orthorhombic ordered BeTe0.75Se0.25 [No. 38], +3% biaxial strain in the (010) plane, other dimensions held
functional: PET-MAD-S 1.6+D3(BJ) (machine-learned potential)
lowest optical phonon at the zone centre (negative if imaginary): 33.04 cm⁻¹

BeHg2Zn2Se5 [I-4m2]
functional: hybrid DFT (HSE06)
lowest optical phonon at the zone centre (negative if imaginary): 26.98 cm⁻¹

InAl3N2As2 [P3m1]
functional: DFT (PBEsol)
lowest optical phonon at the zone centre (negative if imaginary): 44.37 cm⁻¹

cubic Re2CoGa [No. 216]
functional: DFT (PBEsol)
lowest optical phonon at the zone centre (negative if imaginary): 147.3 cm⁻¹

orthorhombic TaNb2AsBi2 [No. 44]
functional: PET-OMAD-S (machine-learned potential)
lowest optical phonon at the zone centre (negative if imaginary): 29.58 cm⁻¹

orthorhombic LuScTe2BrCl [No. 25], +1.5% biaxial strain in the (001) plane
functional: r2SCAN+D3(BJ)
lowest optical phonon at the zone centre (negative if imaginary): 52.31 cm⁻¹

TiCoNiGa [I-4m2], at 4 GPa
functional: DFT (PBEsol)
lowest optical phonon at the zone centre (negative if imaginary): 169.3 cm⁻¹

AgGaGeSe4 [I-4]
functional: WC
lowest optical phonon at the zone centre (negative if imaginary): 51.49 cm⁻¹

Na2MnSnCl6 [R3]
functional: hybrid DFT (HSE06)
lowest optical phonon at the zone centre (negative if imaginary): 71.95 cm⁻¹

tetragonal Ta2Se [No. 129], -2.4% uniaxial strain along [110], other dimensions held
functional: r2SCAN+D3(BJ)
lowest optical phonon at the zone centre (negative if imaginary): 46.58 cm⁻¹

tetragonal YMn2Si2 [No. 139]
functional: PET-OMat-S (machine-learned potential)
lowest optical phonon at the zone centre (negative if imaginary): 170.3 cm⁻¹

rhombohedral La2S3 [No. 148], on the lattice of Lu2S3
functional: DFT (PBEsol)
lowest optical phonon at the zone centre (negative if imaginary): -39.03 cm⁻¹
mean electronic relative permittivity: 7.314
long-wavelength refractive index (mean over directions): 2.704
birefringence (extraordinary less ordinary index): -0.157
lab value: unstrained La2S3 (γ, Th3P4-defect structure, I-43d): electronic permittivity = 7, refractive index = 2.8 (at 550 nm)

tetragonal CaNiC [No. 131]
functional: SOGGA
lowest optical phonon at the zone centre (negative if imaginary): 100.4 cm⁻¹

monoclinic ordered Al0.5Ga0.5TaO4 [No. 8]
functional: DFT (PBEsol)
lowest optical phonon at the zone centre (negative if imaginary): 88.26 cm⁻¹
mean electronic relative permittivity: 4.090
long-wavelength refractive index (mean over directions): 2.022

ScSbO4 [Cmmm], -0.8% uniaxial strain along [010]
functional: DFT (r2SCAN)
lowest optical phonon at the zone centre (negative if imaginary): 119.9 cm⁻¹
mean lattice thermal conductivity at 300 K: 37.59 W/(m K)
mean lattice thermal conductivity at 300 K with a single isotope of each element: 37.82 W/(m K)

rhombohedral ordered In0.75Al0.25P [No. 160]
functional: DFT (r2SCAN)
lowest optical phonon at the zone centre (negative if imaginary): 47.30 cm⁻¹
mean electronic relative permittivity: 8.929
long-wavelength refractive index (mean over directions): 2.988

orthorhombic Cs2KNaOI2 [No. 71], +2.4% biaxial strain in the (001) plane
functional: DFT (PBEsol)
remark: doubtful: two programs disagree under PBEsol
lowest optical phonon at the zone centre (negative if imaginary): 24.30 cm⁻¹

monoclinic Ca2MoO5 [No. 5], at 9 GPa
functional: DFT (PBEsol)
lowest optical phonon at the zone centre (negative if imaginary): 154.2 cm⁻¹

ZrIn2Ga [I4/mmm]
functional: PET-OMat-S (machine-learned potential)
lowest optical phonon at the zone centre (negative if imaginary): 79.21 cm⁻¹

rhombohedral PbSi3Ge4 [No. 160], -0.75% biaxial strain in the (0001) plane
functional: DFT (r2SCAN)
lowest optical phonon at the zone centre (negative if imaginary): 34.85 cm⁻¹

tetragonal In2Ga3As4Bi [No. 119]
functional: DFT (r2SCAN)
remark: metallic, and in good metals electrons carry most of the heat; the lattice part leaves out scattering by electrons, so may be too high
lowest optical phonon at the zone centre (negative if imaginary): 20.47 cm⁻¹
mean lattice thermal conductivity at 300 K: 4.469 W/(m K)
lattice thermal conductivity across the c axis at 300 K: 5.826 W/(m K)
mean lattice thermal conductivity at 300 K with a single isotope of each element: 4.518 W/(m K)

ScMnNiPt [F-43m], on the lattice of ScMnRhPt
functional: DFT (PBEsol)
lowest optical phonon at the zone centre (negative if imaginary): 88.14 cm⁻¹

tetragonal SrCdZn [No. 129]
functional: hybrid DFT (HSE06)
lowest optical phonon at the zone centre (negative if imaginary): 67.81 cm⁻¹

monoclinic ordered Ta0.5Nb0.5PtAu4 [No. 12]
functional: DFT (PBEsol)
lowest optical phonon at the zone centre (negative if imaginary): 34.81 cm⁻¹